Calculated properties

| compound | space group | functional | remark | result |
|---|---|---|---|---|
| monoclinic ordered Sn0.5Ge0.5S2 | P2/m | DFT (LDA) | - | unit cell volume (6 atoms) 121.2 Å³; volume per atom 20.20 Å³ |
| SrFePbBi | I4/mmm | MACE-MPA-0 (machine-learned potential) | - | cell volume 453.3 Å³; number of formula units Z 4; volume per atom 28.33 Å³ |
| orthorhombic HfNiSi2 | Pmn21 | SevenNet-0 (machine-learned potential) | - | unit cell volume 113.1 Å³; number of atoms in the cell 8 |
| trigonal ZnSnCl6 | P3 | DFT-HSE06 | - | cell volume 611.6 Å³; number of formula units Z 3 |
| tetragonal BaNi2Ti2O7 | I4/mmm | DFT-r2SCAN | not the ground state | unit-cell volume 267.4 Å³; number of formula units Z 2 |
| zinc-blende InAs | F-43m | r2SCAN+D3 | - | cell volume 224.7 Å³; number of formula units Z 4 |
| rhombohedral SrGa2P2 | R-3m | PBEsol+D3(BJ) | - | unit-cell volume (hexagonal axes) 321.8 Å³; number of formula units Z 3 |
| θ-Al2O3 | - | DFT-PBEsol | - | volume of the unit cell (20 atoms) 188.6 Å³ |
| rhombohedral AgCuAl2 | R3m | EAM (force field) | doubtful: it relaxed to a cell whose proportions differ from the given one's by over 8% | unit-cell volume (hexagonal axes) 188.1 Å³; number of formula units Z 3 |
| trigonal ordered TaW0.5Mo0.5C2 | P3m1 | DFT-r2SCAN | - | volume of the conventional unit cell 87.27 Å³; number of atoms in the cell 8; volume per atom 10.91 Å³ |
| tetragonal Zr4MoGe3 | I4/mcm | PET-OMat-S (machine-learned potential) | - | conventional cell volume 595.7 Å³; number of formula units Z 4 |
| orthorhombic Pb2TiHfO6 | Amm2 | MACE-MPA-0 (machine-learned potential) | - | cell volume V 279.0 Å³; number of formula units Z 2 |
| Heusler Rh2CuSn | Fm-3m | PET-OMAD-S (machine-learned potential) | - | cell volume V (16 atoms) 229.4 Å³ |
| orthorhombic V5AuC2 | Immm | DFT-PBEsol | - | volume of the conventional unit cell 183.3 Å³; number of formula units Z 2 |
| rhombohedral InCoF6 | R-3 | DFT-r2SCAN | - | volume of the unit cell (hexagonal axes) 309.6 Å³; number of atoms in the cell 24 |
| Hf4CoAg | P4/mmm | DFT-PBEsol | - | unit cell volume (Z = 1) 110.8 Å³ |
| tetragonal BaPbCd2F8 | I-4m2 | DFT-r2SCAN | - | cell volume V (24 atoms) 373.7 Å³ |
| monoclinic TiSbTe4 | P21/m | r2SCAN+rVV10 | - | unit cell volume 360.6 Å³; number of atoms in the cell 12; volume per atom 30.05 Å³ |
| monoclinic TiW2Al8 | C2/m | DFT-PBE | - | cell volume V (Z = 2) 339.2 Å³ |
| NpSb | P4/mmm | DFT-r2SCAN | doubtful: it relaxed to a cell whose proportions differ from the given one's by over 8% | volume of the unit cell (2 atoms) 55.54 Å³ |
| monoclinic Sc6BN7 | C2/m | DFT-PBEsol | - | volume of the conventional unit cell (28 atoms) 293.8 Å³ |
| Li2MgSnSe4 | P2/m | DFT-HSE06 | - | unit-cell volume (8 atoms) 166.3 Å³ |
| Ba2Sr2V3O10 | Fmm2 | PBE+U | - | volume of the conventional unit cell 910.5 Å³; number of atoms in the cell 68; volume per atom 13.39 Å³ |
| hexagonal SrO | P63/mmc | r2SCAN+rVV10 | - | unit cell volume 136.0 Å³; number of atoms in the cell 8 |